Computed values

Within r2SCAN meta-GGA, Ti3Nb3Au2 [R32] is found to have an interband imaginary permittivity ε″ at 0.5 eV of 92, an interband imaginary permittivity ε″ at 0.75 eV of 81, an interband imaginary permittivity ε″ at 1 eV of 64, an interband imaginary permittivity ε″ at 1.25 eV of 56, an interband imaginary permittivity ε″ at 1.5 eV of 46 and an interband imaginary permittivity ε″ at 2 eV of 29. Within r2SCAN meta-GGA, LaY2SnC [P4/mmm] is found to have an interband imaginary permittivity ε″ at 0.5 eV of 2.0, an interband imaginary permittivity ε″ at 0.75 eV of 12, an interband imaginary permittivity ε″ at 1 eV of 20, an interband imaginary permittivity ε″ at 1.25 eV of 21, an interband imaginary permittivity ε″ at 1.5 eV of 17 and an interband imaginary permittivity ε″ at 2 eV of 12. Within r2SCAN+rVV10, BaPtAuBi2 [P21/m] is found to have an interband imaginary permittivity ε″ at 3 eV of 12 and an interband imaginary permittivity ε″ at 5 eV of 8.0. BaRh5Sb2 [Immm] was studied in r2SCAN meta-GGA, where its interband imaginary permittivity ε″ at 0.5 eV equals 60, its interband imaginary permittivity ε″ at 0.75 eV equals 43, its interband imaginary permittivity ε″ at 1 eV equals 37, its interband imaginary permittivity ε″ at 1.25 eV equals 37, its interband imaginary permittivity ε″ at 1.5 eV equals 29 and its interband imaginary permittivity ε″ at 2 eV equals 21. Within r2SCAN meta-GGA, La2Au2Ga3 [C2/m] is found to have an interband imaginary permittivity ε″ at 0.5 eV of 74, an interband imaginary permittivity ε″ at 0.75 eV of 52, an interband imaginary permittivity ε″ at 1 eV of 39, an interband imaginary permittivity ε″ at 1.25 eV of 34, an interband imaginary permittivity ε″ at 1.5 eV of 26 and an interband imaginary permittivity ε″ at 2 eV of 22. Within r2SCAN meta-GGA, Ca2ZnGa2 [C2/m] is found to have an interband imaginary permittivity ε″ at 3 eV of 10 and an interband imaginary permittivity ε″ at 5 eV of 5.2. NbPd6Bi [P4/mmm] was studied in r2SCAN meta-GGA, where its interband imaginary permittivity ε″ at 3 eV equals 21 and its interband imaginary permittivity ε″ at 5 eV equals 7.2. IrPtSn2 [Pmma] was studied in r2SCAN meta-GGA, where its interband imaginary permittivity ε″ at 0.5 eV equals 30, its interband imaginary permittivity ε″ at 0.75 eV equals 18, its interband imaginary permittivity ε″ at 1 eV equals 16, its interband imaginary permittivity ε″ at 1.25 eV equals 19, its interband imaginary permittivity ε″ at 1.5 eV equals 18 and its interband imaginary permittivity ε″ at 2 eV equals 13. Within r2SCAN+rVV10, Ca7As3N2 [Cmmm] is found to have an interband imaginary permittivity ε″ at 3 eV of 5.4 and an interband imaginary permittivity ε″ at 5 eV of 10. Y2Pd4AlGe3 [P-4m2] was studied in r2SCAN meta-GGA, where its interband imaginary permittivity ε″ at 3 eV equals 8.1 and its interband imaginary permittivity ε″ at 5 eV equals 7.0. ScNbRu2 [P4/mmm] was studied in r2SCAN meta-GGA, where its interband imaginary permittivity ε″ at 3 eV equals 21 and its interband imaginary permittivity ε″ at 5 eV equals 17. Within r2SCAN+U, CsNi2F6 [Fd-3m] is found to have an interband imaginary permittivity ε″ at 3 eV of 0.70 and an interband imaginary permittivity ε″ at 5 eV of 0.41. Au2ZrGa [I4/mmm] was studied in r2SCAN meta-GGA, where its interband imaginary permittivity ε″ at 0.5 eV equals 30, its interband imaginary permittivity ε″ at 0.75 eV equals 35, its interband imaginary permittivity ε″ at 1 eV equals 38, its interband imaginary permittivity ε″ at 1.25 eV equals 35, its interband imaginary permittivity ε″ at 1.5 eV equals 31 and its interband imaginary permittivity ε″ at 2 eV equals 23. TiTaCrMn [F-43m] was studied in r2SCAN meta-GGA, where its interband imaginary permittivity ε″ at 3 eV equals 25 and its interband imaginary permittivity ε″ at 5 eV equals 19. Within r2SCAN meta-GGA, BaZnGa3 [I-4m2] is found to have an interband imaginary permittivity ε″ at 3 eV of 17 and an interband imaginary permittivity ε″ at 5 eV of 5.8. Within r2SCAN meta-GGA, Sc6ZnIn [P4/mmm] is found to have an interband imaginary permittivity ε″ at 0.5 eV of 46, an interband imaginary permittivity ε″ at 0.75 eV of 40, an interband imaginary permittivity ε″ at 1 eV of 36, an interband imaginary permittivity ε″ at 1.25 eV of 35, an interband imaginary permittivity ε″ at 1.5 eV of 27 and an interband imaginary permittivity ε″ at 2 eV of 13. ScMgPd4Sn2 [R-3m] was studied in r2SCAN meta-GGA, where its interband imaginary permittivity ε″ at 3 eV equals 10 and its interband imaginary permittivity ε″ at 5 eV equals 8.1. Within r2SCAN meta-GGA, BaPdInGe2 [I4mm] is found to have an interband imaginary permittivity ε″ at 0.5 eV of 127, an interband imaginary permittivity ε″ at 0.75 eV of 91, an interband imaginary permittivity ε″ at 1 eV of 32, an interband imaginary permittivity ε″ at 1.25 eV of 19, an interband imaginary permittivity ε″ at 1.5 eV of 12 and an interband imaginary permittivity ε″ at 2 eV of 12. SrPtSn2 [Cmcm] was studied in r2SCAN meta-GGA, where its interband imaginary permittivity ε″ at 3 eV equals 10 and its interband imaginary permittivity ε″ at 5 eV equals 6.0. Within r2SCAN meta-GGA, Ti2Ta2Zn [Fmmm] is found to have an interband imaginary permittivity ε″ at 0.5 eV of 103, an interband imaginary permittivity ε″ at 0.75 eV of 62, an interband imaginary permittivity ε″ at 1 eV of 47, an interband imaginary permittivity ε″ at 1.25 eV of 29, an interband imaginary permittivity ε″ at 1.5 eV of 20 and an interband imaginary permittivity ε″ at 2 eV of 14. CuSn2 [Pnma] was studied in r2SCAN meta-GGA, where its interband imaginary permittivity ε″ at 0.5 eV equals 152, its interband imaginary permittivity ε″ at 0.75 eV equals 107, its interband imaginary permittivity ε″ at 1 eV equals 83, its interband imaginary permittivity ε″ at 1.25 eV equals 62, its interband imaginary permittivity ε″ at 1.5 eV equals 45 and its interband imaginary permittivity ε″ at 2 eV equals 26. Within r2SCAN+rVV10, La4Pd3Bi8 [P-4m2] is found to have an interband imaginary permittivity ε″ at 3 eV of 12 and an interband imaginary permittivity ε″ at 5 eV of 7.5. Y2Ga6Al [P-3m1] was studied in r2SCAN meta-GGA, where its interband imaginary permittivity ε″ at 3 eV equals 22 and its interband imaginary permittivity ε″ at 5 eV equals 6.3. Within r2SCAN meta-GGA, Ca2Pd6BiSb [C2/m] is found to have an interband imaginary permittivity ε″ at 0.5 eV of 39, an interband imaginary permittivity ε″ at 0.75 eV of 30, an interband imaginary permittivity ε″ at 1 eV of 32, an interband imaginary permittivity ε″ at 1.25 eV of 31, an interband imaginary permittivity ε″ at 1.5 eV of 29 and an interband imaginary permittivity ε″ at 2 eV of 17.